[r²SCAN] Ga₂Co₃La(0001) slab [P6/mmm], top layer LaCo₉, then La₂Ga₆: electron work function = 3.70 eV
[HSE] Al₂Pd₅Y(100) slab [I4/mmm], 4.1 Å thick film: electron work function = 4.10 eV
[r²SCAN] AlIr₂Mg(210) slab [Fm-3m]: electron work function = 4.27 eV
[r²SCAN] ZrNb5 [Cmmm], (110) surface, ending in Nb over Nb and Nb: electron work function = 3.90 eV
[r²SCAN] Rh3Sn4 [Pnma], (011) surface: electron work function = 4.50 eV
[GGA-PBEsol] ZrTiAs2 [P-3m1], (11-20) surface, 7.4 Å film: electron work function = 4.21 eV
[r²SCAN] MnCo2Ga4 [R-3m], (01-18) surface: electron work function = 4.65 eV
[r²SCAN] Cu₂PbSe₂S(310) slab [Cmc2₁]: electron work function = 4.96 eV
[r²SCAN] Pt₂Ge₅(20-1) slab [C2/c]: electron work function = 4.53 eV
[r²SCAN] pyrite-type rhodium ditelluride(110) slab: electron work function = 4.82 eV
[r2SCAN+SOC] RhLaMgSi₂(100) slab [I-4m2], 8.2 Å thick film: electron work function = 3.46 eV
[r²SCAN] 6H-barium ruthenium trioxide(10-11) slab [P6₃/mmc], top layer Ru, then BaO: electron work function = 3.12 eV
[r²SCAN] In₂AuY(112) slab [Cmcm]: electron work function = 4.06 eV
[r²SCAN] CrScC₂(121) slab [Pmmn]: electron work function = 3.73 eV
[r²SCAN] Al₂Zr₃(100) slab [P4₂/mnm], 7.6 Å thick film: electron work function = 3.63 eV
[r²SCAN] IrMnTiGe(110) slab [F-43m], top layer IrMnTiGe, then IrMnTiGe: electron work function = 4.48 eV
[r²SCAN] IrZr₄Si₄(001) slab [C2/m]: electron work function = 3.79 eV
[TM] PtSe₄ [P2₁/c], atomically thin sheet, 2-layer stack: electron work function = 4.92 eV
[r²SCAN] Sc₄SiSe₃(100) slab [I4/mmm], top layer Sc₄SiSe₃, then Sc₄SiSe₃: electron work function = 3.26 eV
[r²SCAN] epsilon-SnAg₃(010) slab: electron work function = 4.26 eV
[r²SCAN] SnZr₄C₂Se(11-20) slab [P-6m2], 6.8 Å thick film: electron work function = 3.27 eV
[r²SCAN] NpPd2Si2 [I4/mmm], (101) surface, ending in Np over Pd: electron work function = 2.37 eV
[r²SCAN] CaSr₂Ge₂N₂(101) slab [P2₁/m]: electron work function = 2.63 eV
[r²SCAN] SnZnAu₂Sr(112) slab [I-4m2], top layer Au, then SrZnSn: electron work function = 3.76 eV